First-principles data

r2SCAN+U gives rhombohedral CoZrF<sub>6</sub> (for T = 300 K) a lattice thermal conductivity of 2.7 W/(m K), an isotopically pure lattice thermal conductivity of 2.7 W/(m K), a κ<sub>L</sub> at 100 nm grain size of 2.5 W/(m K), a lattice heat diffusivity of 1.2 mm²/s, a volumetric heat capacity at constant volume of 2.33 MJ/(m³ K) and a heat-capacity-weighted anharmonic linewidth-to-frequency ratio in percent of 4.5.
r²SCAN gives YIn<sub>3</sub>S<sub>6</sub> [P2<sub>1</sub>/m, #11] (for T = 300 K) a lattice thermal conductivity of 1.6 W/(m K), an isotopically pure lattice thermal conductivity of 1.6 W/(m K), a κ<sub>L</sub> at 100 nm grain size of 1.2 W/(m K), a lattice heat diffusivity of 0.91 mm²/s, a volumetric heat capacity at constant volume of 1.76 MJ/(m³ K) and a heat-capacity-weighted anharmonic linewidth-to-frequency ratio in percent of 3.6.
r²SCAN predicts that Ba<sub>3</sub>LaRhO<sub>6</sub> [R-3c, #167] (for T = 600 K) has a lattice thermal conductivity of 2.3 W/(m K), an isotopically pure lattice thermal conductivity of 2.3 W/(m K), a κ<sub>L</sub> at 100 nm grain size of 2.0 W/(m K), a lattice heat diffusivity of 0.99 mm²/s, a volumetric heat capacity at constant volume of 2.37 MJ/(m³ K) and a heat-capacity-weighted anharmonic linewidth-to-frequency ratio in percent of 4.7.
r²SCAN gives SrSc<sub>2</sub>O<sub>4</sub> [Fd-3m, #227] (for T = 600 K) a lattice thermal conductivity of 4.0 W/(m K), an isotopically pure lattice thermal conductivity of 4.0 W/(m K), a κ<sub>L</sub> at 100 nm grain size of 3.3 W/(m K), a lattice heat diffusivity of 1.4 mm²/s, a volumetric heat capacity at constant volume of 2.75 MJ/(m³ K) and a heat-capacity-weighted anharmonic linewidth-to-frequency ratio in percent of 6.9.
r²SCAN gives AgPt<sub>2</sub>Se<sub>3</sub> [P-3m1, #164] (for T = 300 K) a κ<sub>lat</sub> (a axis) of 2.8 W/(m K), a lattice thermal conductivity along [010] of 2.8 W/(m K) and a κ<sub>L</sub>,c of 0.72 W/(m K).
r²SCAN gives SmBi2O4Cl [P4/mmm] (at 300 K) a lattice thermal conductivity of 6.3 W/(m K), an isotopically pure lattice thermal conductivity of 6.3 W/(m K), a κ<sub>L</sub> at 100 nm grain size of 4.7 W/(m K), a lattice heat diffusivity of 3.0 mm²/s, a volumetric heat capacity at constant volume of 2.07 MJ/(m³ K) and a heat-capacity-weighted anharmonic linewidth-to-frequency ratio in percent of 2.9.
r²SCAN gives Li<sub>3</sub>GdSb<sub>2</sub> [P-3m1, #164] (for T = 600 K) a lattice thermal conductivity of 2.2 W/(m K), an isotopically pure lattice thermal conductivity of 2.2 W/(m K), a κ<sub>L</sub> at 100 nm grain size of 1.7 W/(m K), a lattice heat diffusivity of 1.2 mm²/s, a volumetric heat capacity at constant volume of 1.87 MJ/(m³ K) and a heat-capacity-weighted anharmonic linewidth-to-frequency ratio in percent of 6.8.
r2SCAN+U predicts that HfV<sub>2</sub>O<sub>6</sub> [C2/m, #12] (for T = 600 K) has a lattice thermal conductivity of 3.7 W/(m K), an isotopically pure lattice thermal conductivity of 3.7 W/(m K), a κ<sub>L</sub> at 100 nm grain size of 3.0 W/(m K), a lattice heat diffusivity of 1.3 mm²/s, a volumetric heat capacity at constant volume of 2.77 MJ/(m³ K) and a heat-capacity-weighted anharmonic linewidth-to-frequency ratio in percent of 5.0.
r²SCAN gives hexagonal Mn<sub>5</sub>Si<sub>3</sub> [P6<sub>3</sub>/mcm, #193] (for T = 600 K) (remark: metallic, and in good metals electrons carry most of the heat; the lattice part leaves out scattering by electrons, so may be too high) a κ<sub>lat</sub> (a axis) of 3.5 W/(m K), a lattice thermal conductivity along [010] of 3.5 W/(m K) and a κ<sub>L</sub>,c of 5.4 W/(m K).
r²SCAN gives half-Heusler TiRhBi (for T = 300 K) a lattice thermal conductivity of 12 W/(m K), an isotopically pure lattice thermal conductivity of 12 W/(m K), a κ<sub>L</sub> at 100 nm grain size of 6.3 W/(m K), a lattice heat diffusivity of 6.4 mm²/s, a volumetric heat capacity at constant volume of 1.94 MJ/(m³ K) and a heat-capacity-weighted anharmonic linewidth-to-frequency ratio in percent of 0.64.
r²SCAN gives PdSnF6 [P-31c] (at 600 K) a κ<sub>lat</sub> (a axis) of 1.8 W/(m K), a lattice thermal conductivity along [010] of 1.8 W/(m K) and a κ<sub>L</sub>,c of 2.7 W/(m K).
r²SCAN gives orthorhombic BaNb<sub>2</sub>O<sub>6</sub> [C222<sub>1</sub>, #20] (for T = 300 K) a lattice thermal conductivity of 2.0 W/(m K), an isotopically pure lattice thermal conductivity of 2.0 W/(m K), a κ<sub>L</sub> at 100 nm grain size of 1.7 W/(m K), a lattice heat diffusivity of 0.84 mm²/s, a volumetric heat capacity at constant volume of 2.34 MJ/(m³ K) and a heat-capacity-weighted anharmonic linewidth-to-frequency ratio in percent of 3.7.